[r2SCAN with HSE06 band edges] K₂SrP₄O₁₂ in I4̄, oxygen self-interstitial (Oᵢ), growth conditions most conducive to defect formation: formation energy at the VBM for charge state +2 = 1.74 eV, formation energy at the VBM for charge state +1 = 1.62 eV, formation energy at the VBM for charge state 0 = 3.27 eV, formation energy at the VBM for charge state -1 = 5.02 eV, formation energy at the VBM for charge state -2 = 9.24 eV
[r2SCAN with HSE06 band edges] orthorhombic Bi₂SiO₅ in Cmc2₁, nitrogen atom occupying an oxygen lattice site (N_O), Wyckoff position 4a at (0, 0.48, 0.7), chemical potentials most favourable to the defect: formation energy at the VBM for charge state +2 = 3.44 eV, formation energy at the VBM for charge state 0 = 3.55 eV, formation energy at the VBM for charge state -1 = 5.01 eV
[r2SCAN+rVV10 with HSE06 band edges] Mg2In2Se5 in P-3m1, In vacancy, in the growth that favours it most (remark: further charges may be stable): formation energy at the VBM for charge state +1 = 1.45 eV, formation energy at the VBM for charge state 0 = 2.42 eV, formation energy at the VBM for charge state -1 = 2.49 eV, formation energy at the VBM for charge state -2 = 3.77 eV, formation energy at the VBM for charge state -3 = 4.83 eV
[r2SCAN with HSE06 band edges] HfTiO4 in I41/a, Hf vacancy, in the growth that favours it most: formation energy at the VBM for charge state +4 = 1.78 eV, formation energy at the VBM for charge state +3 = 2.75 eV, formation energy at the VBM for charge state +1 = 5.25 eV, formation energy at the VBM for charge state 0 = 6.67 eV, formation energy at the VBM for charge state -1 = 8.37 eV, formation energy at the VBM for charge state -2 = 9.81 eV
[r2SCAN with HSE06 band edges] wurtzite GaP in P6₃mc, silicon atom occupying a phosphorus lattice site (Si_P), growth conditions most conducive to defect formation: formation energy at the VBM for charge state 0 = 1.36 eV, formation energy at the VBM for charge state -1 = 1.42 eV
[r2SCAN+rVV10 with HSE06 band edges] 1T-HfS₂ in P3̄m1, chlorine atom occupying a sulfur lattice site (Cl_S), growth conditions most conducive to defect formation (remark: further charges may be stable): formation energy at the VBM for charge state +1 = -1.40 eV, formation energy at the VBM for charge state 0 = 0.44 eV
[r2SCAN with HSE06 band edges] Nd₂Ti₂O₅S₂ in I4/mmm, vacancy on the neodymium sublattice (V_Nd), growth conditions most conducive to defect formation (remark: further charges may be stable): formation energy at the VBM for charge state +1 = 2.25 eV, formation energy at the VBM for charge state -1 = 4.35 eV, formation energy at the VBM for charge state -3 = 5.65 eV
[r2SCAN with HSE06 band edges] HfZrO4 in P-4m2, Al on Zr's site, in the growth that favours it most: formation energy at the VBM for charge state +1 = 0.73 eV, formation energy at the VBM for charge state 0 = 2.49 eV, formation energy at the VBM for charge state -1 = 3.37 eV